Calculated properties

According to DFT-PBEsol, BaPb₃Se₄ [Cmmm, No. 65] (remark: doubtful) has a mean electronic relative permittivity of 14.50 and a long-wavelength refractive index (mean over directions) of 3.808. At the r2SCAN+D3(BJ) level, SrLa₂Te₂F₄ [I4/mmm, No. 139] (remark: doubtful) shows a mean electronic relative permittivity of 5.780 and a long-wavelength refractive index (mean over directions) of 2.404. At the DFT-PBEsol level, SrGa₂Ge₂O₈ [P3̄, No. 147] shows a mean electronic relative permittivity of 3.060, a long-wavelength refractive index (mean over directions) of 1.749 and a birefringence (extraordinary less ordinary index) of -0.001. According to DFT-PBEsol, In₂B₃N₅ [I4̄m2, No. 119] (remark: doubtful) has a mean electronic relative permittivity of 8.210 and a long-wavelength refractive index (mean over directions) of 2.865. At the DFT-PBEsol level, AuScSe₂ [P3m1, No. 156] (remark: doubtful) shows a mean electronic relative permittivity of 15.02 and a long-wavelength refractive index (mean over directions) of 3.876. According to DFT-PBEsol, La₂YLuO₆ [P6̄m2, No. 187] has a mean electronic relative permittivity of 3.697, a long-wavelength refractive index (mean over directions) of 1.923 and a birefringence (extraordinary less ordinary index) of 0.263. According to DFT (r2SCAN), Ca2ZnO3 [P-3m1] has a mean electronic relative permittivity of 3.925, a long-wavelength refractive index (mean over directions) of 1.981 and a birefringence (extraordinary less ordinary index) of -0.040. At the DFT-PBEsol level, KIrSe₂ [R3m, No. 160] (remark: doubtful) shows a mean electronic relative permittivity of 10.61, a mean lattice thermal conductivity at 300 K of 7.024 W/(m K), a lattice thermal conductivity across the c axis at 300 K of 9.709 W/(m K), a lattice thermal conductivity along the c axis at 300 K of 1.655 W/(m K), a mean lattice thermal conductivity at 300 K with a single isotope of each element of 7.138 W/(m K) and a long-wavelength refractive index (mean over directions) of 3.258. According to HLE16, SrAcGaO₄ [I4mm, No. 107] (lattice fixed to that of SrAcAlO₄) has a mean electronic relative permittivity of 3.801, a long-wavelength refractive index (mean over directions) of 1.950 and a birefringence (extraordinary less ordinary index) of 0.021. According to r2SCAN+D3(BJ), epsilon-bismuth(III) oxide ((100) in-plane biaxial strain of +3%, no out-of-plane cell relaxation) has a mean electronic relative permittivity of 4.889 and a long-wavelength refractive index (mean over directions) of 2.211. Experimentally, unstrained Bi2O3 (cubic) has a refractive index of 2.42 (at 589 nm). At the PBEsol+D4 level, Ba2MgUO6 [Fm-3m] (+2% biaxial strain in the (111) plane) shows a mean electronic relative permittivity of 4.373, a long-wavelength refractive index (mean over directions) of 2.091 and a birefringence (extraordinary less ordinary index) of -0.008. According to DFT (r2SCAN), Zn₂AsBr [I4̄2d, No. 122] has a mean electronic relative permittivity of 6.338 and a long-wavelength refractive index (mean over directions) of 2.518.